Simulation summary

compound  space group  theory  result
Cd5S2SeTe2  Cm  HSE06  unit cell volume 596.3 Å³; number of formula units Z 2
Ti3Cu4Sn2  P-62m  r2SCAN  unit cell volume 142.7 Å³; number of atoms in the cell 9
C14H12N4PbS2  Pc  r2SCAN+rVV10  unit cell volume (66 atoms) 779.5 Å³
ScIn3N4  P3m1  PBEsol  unit cell volume 120.4 Å³; number of formula units Z 1